compound & space group & functional & result \\
\hline
MgAu2Ga & P4/mmm & DFT-r2SCAN & cell volume 68.14 Å³; number of atoms in the cell 4 \\
Na2MgTiS4 & I-42m & DFT-HSE06 & unit-cell volume (16 atoms) 337.9 Å³ \\
Hg3STeSe & P21 & DFT-PBEsol & unit cell volume 352.1 Å³; number of atoms in the cell 12 \\
rhombohedral aluminium trifluoride & - & r2SCAN+rVV10 & unit cell volume (hexagonal axes) 248.9 Å³; number of atoms in the cell 24 \\
cubic rubidium hexabromotellurate(IV) & - & rVV10 & unit cell volume (Z = 4) 1247 Å³ \\
Cs2AcLaSeS3 & Pm & TM & volume of the unit cell 272.7 Å³; number of formula units Z 1 \\
Ti2TaNb8 & C2/m & r2SCAN+D3(BJ)-ATM & cell volume 388.6 Å³; number of formula units Z 2 \\
Ru3Ga4 & C2/m & MACE-MPA-0 (machine-learned potential) & cell volume V 248.7 Å³; number of atoms in the cell 14 \\
CaO2 & Immm & DFT-r2SCAN & unit cell volume 76.84 Å³; number of formula units Z 2 \\
Rb3NdTm2Se6 & C2/m & r2SCAN+rVV10 & unit cell volume 724.6 Å³; number of formula units Z 2; volume per atom 30.19 Å³ \\
Sn2Ge3 & R3m & PET-OMat-S (machine-learned potential) & cell volume (hexagonal axes, 30 atoms) 864.9 Å³ \\
BaSrV2O7 & C2 & vdW-DF-C09 & unit cell volume (22 atoms) 364.5 Å³ \\
Sc3Ir2Si4 & Pnma & DFT-r2SCAN & unit cell volume 587.5 Å³; number of atoms in the cell 36 \\
Ti2C & P-3m1 & PBEsol+D3(BJ)-ATM & volume of the unit cell 37.56 Å³; number of formula units Z 1 \\
NaGdTi16Ge14O48 & P1 & r2SCAN+U+rVV10 & volume of the unit cell 1067 Å³; number of atoms in the cell 80; volume per atom 13.34 Å³ \\
M'-gadolinium orthotantalate & - & DFT-PBEsol & unit cell volume 149.5 Å³; number of atoms in the cell 12 \\
Mg3SnSe2Te2 & Pmmm & PET-OMat-S (machine-learned potential) & cell volume V 205.8 Å³; number of atoms in the cell 8 \\
LaCO & C2/m & optB88-vdW & cell volume 207.8 Å³; number of formula units Z 4 \\
Bi3Se4 & R-3m & DFT (LDA) & cell volume V (hexagonal axes, Z = 3) 576.1 Å³ \\
Sc6P3Se2S & C2/m & DFT-r2SCAN & cell volume 460.3 Å³; number of formula units Z 2 \\
K2NiCoH6 & P-3m1 & MACE-MPA-0 (machine-learned potential) & unit-cell volume 126.2 Å³; number of formula units Z 1 \\
Ti4AuAsN2 & P-6m2 & r2SCAN+D3(BJ)-ATM & volume of the conventional unit cell 103.8 Å³; number of atoms in the cell 8 \\
NiIn3 & Pnma & DFT-r2SCAN & cell volume 319.4 Å³; number of formula units Z 4 \\
RhZrTe4 & Pmn21 & r2SCAN+rVV10 & unit cell volume 332.3 Å³; number of formula units Z 2 \\